Calculated properties

crystal; space group; method; result
WTaC2; P-3m1, trigonal; LDA; conventional cell volume (12 atoms) 125.9 Å³
MgTiPt2; P4/mmm, tetragonal; PET-OMat-S (machine-learned potential); "unit-cell volume 63.41 Å³; number of atoms in the cell 4; volume per atom 15.85 Å³"
Sr4IrAu; P4/mmm; BLYP; cell volume V (6 atoms) 212.7 Å³
Ba3ScTi2O9; P-3m1, trigonal; PBEsol; "volume of the unit cell 196.8 Å³; number of formula units Z 1"